Q: What does WC give for aluminum antimonide (AlSb) (space group Pa-3, #205)?
A: The conventional cell volume is 430.2 Å³ and the number of atoms in the cell is 16.

Task: estimate the HSE06 hybrid DFT result for BaMgAu2 (space group R-3m, #166).
Answer: conventional cell volume (hexagonal axes) 329.1 Å³, number of formula units Z 3 and volume per atom 27.42 Å³

Q: What does DFT-LDA give for Na5Ge2 (space group R-3m, #166)?
A: The conventional cell volume (hexagonal axes, 21 atoms) is 464.8 Å³.

Q: What does r2SCAN meta-GGA give for Ta2CoIrGe2 (space group Pmc2_1, #26)?
A: The conventional cell volume (Z = 2) is 176.0 Å³ and the volume per atom is 14.66 Å³.

Task: estimate the r²SCAN+rVV10 result for GeTeS (space group P2_1/c, #14).
Answer: conventional cell volume 1527 Å³ and number of atoms in the cell 48

Task: estimate the vdW-DF-cx result for Ca2IrCdC (space group P4/mmm, #123).
Answer: conventional cell volume 98.40 Å³ and number of formula units Z 1

Task: estimate the r2SCAN meta-GGA result for SrNbWO6 (space group P4mm, #99).
Answer: conventional cell volume 120.8 Å³ and number of formula units Z 1

Task: estimate the r2SCAN meta-GGA result for Ti4TaIr5 (space group P4/mmm).
Answer: conventional cell volume 150.5 Å³ and number of formula units Z 1

Task: estimate the MACE-MPA-0 (machine-learned potential) result for MnIr4 (space group I4/m) (remark: not the ground state).
Answer: conventional cell volume (Z = 2) 140.5 Å³ and volume per atom 14.05 Å³

Task: estimate the LAK result for cerium mononitride (CeN) (space group Fm-3m, #225).
Answer: conventional cell volume 139.4 Å³ and number of formula units Z 4

Q: What does GFN1-xTB (tight binding) give for SiGe (space group P3m1, #156)?
A: The conventional cell volume is 138.3 Å³ and the number of formula units Z is 3.

Q: What does DFT (PBE) give for Ti4Fe5CoGa2 (space group Amm2, #38) (remark: doubtful)?
A: The conventional cell volume (Z = 2) is 318.4 Å³.

Task: estimate the r2SCAN meta-GGA result for Ba2ThZr4N8 (space group I4mm).
Answer: conventional cell volume 487.5 Å³, number of atoms in the cell 30 and volume per atom 16.25 Å³

Q: What does SCAN+rVV10 give for Ca4BiSe2Cl (space group I4/mmm, #139)?
A: The conventional cell volume (Z = 2) is 442.3 Å³ and the volume per atom is 27.64 Å³.

Task: estimate the TM result for CdBi3N (space group Pm-3m, #221).
Answer: conventional cell volume (Z = 1) 119.6 Å³ and volume per atom 23.91 Å³

Task: estimate the vdW-DF-cx result for ScGaAl (space group P4/nmm, #129).
Answer: conventional cell volume (Z = 2) 108.3 Å³